Simulation summary

AlNbO4 (aluminum niobate) (space group P-4m2) | r2SCAN | cell volume (6 atoms): 59.00 Å³